DFT results

La4H9 (P4/mmm) / r2SCAN+rVV10 / net moment 0.00 μB/formula unit
Fe2PtNi9 (P4/mmm) / PW91 (remark: another spin order may be lower) / magnetic moment per formula unit 11.19 μB
Li3Cr2PuSe6 (C2/m) / DFT-r2SCAN / total magnetic moment 11.00 μB per formula unit
ZrSiO (P4/nmm) / DFT-PBE / total magnetic moment 0.00 μB/formula unit